Ge2AlTaO6 in R-3, no. 148, R-3 order with 0% unlike pairs / rev-vdW-DF2 / energy relative to the ordered R3 structure: 132.0 meV atom⁻¹